DFT results

Compound, Symmetry, Method, Result
YInCs2BrCl5, I4mm, DFT-PBE, cell volume V 774.7 Å³; number of formula units Z 2
PbCoS2, P4/nmm, DFT-r2SCAN, cell volume V (Z = 2) 164.0 Å³; volume per atom 20.50 Å³
CuAu5, P-62m, DFT-r2SCAN, cell volume V 100.2 Å³; number of formula units Z 1
SiO2, P6_222, BKS (force field), cell volume V (Z = 3) 124.3 Å³
CdMg5S6, C2/m, DFT-PBEsol, cell volume V (24 atoms) 428.0 Å³
ordered Sn0.5Si0.5O2, P2, MACE-MPA-0 (machine-learned potential), cell volume V (18 atoms) 320.0 Å³
WMo3S8, Imm2, MACE-MPA-0+D3(BJ) (machine-learned potential), cell volume V (24 atoms) 428.7 Å³
W3HfMnO12, R-3, DFT-HSE06, cell volume V (hexagonal axes) 2008 Å³; number of formula units Z 6
In2TeSe2, Cc, DFT-PBEsol, cell volume V 620.6 Å³; number of formula units Z 4
Ca2AsI, R-3m, DFT (LDA), cell volume V (hexagonal axes) 341.9 Å³; number of atoms in the cell 12
Ga2CdTe4, R-3m, optB86b-vdW, "cell volume V (hexagonal axes, 21 atoms) 668.2 Å³; volume per atom 31.82 Å³"
TiLaSbO6, P2/m, DFT-r2SCAN, cell volume V 245.3 Å³; number of formula units Z 2
ordered Cs0.5Rb0.5ZnBi, P-3m1, PET-OMat-S (machine-learned potential), cell volume V (6 atoms) 238.7 Å³
rock-salt TiC, Fm-3m, DFT-r2SCAN, cell volume V (8 atoms) 81.04 Å³; volume per atom 10.13 Å³
FeB-type TiSi, Pnma, DFT-PBEsol, cell volume V 116.0 Å³; number of formula units Z 4; volume per atom 14.50 Å³
P2AsSe2, C2/m, rev-vdW-DF2, cell volume V (20 atoms) 430.6 Å³
NbP2, C2/m, PET-MAD-S 1.6 (machine-learned potential), cell volume V (Z = 4) 193.3 Å³
Na3OBr, Pm-3m, DFT-r2SCAN, cell volume V (5 atoms) 93.40 Å³
Y4PS3, Pm-3m, DFT (LDA), cell volume V 161.6 Å³; number of formula units Z 1
half-Heusler PtMgSb, -, DFT-r2SCAN, cell volume V 249.2 Å³; number of formula units Z 4
TaSTe, F-43m, DFT-r2SCAN, cell volume V 1189 Å³; number of atoms in the cell 48
ordered InTe0.5Se0.5, R3m, optB88-vdW, "cell volume V (hexagonal axes, 12 atoms) 411.9 Å³"
Ca7LaPt2, C2, DFT-r2SCAN, cell volume V 742.6 Å³; number of formula units Z 2
NbK6As3O, P2_13, r2SCAN+rVV10, cell volume V 1321 Å³; number of formula units Z 4; volume per atom 30.02 Å³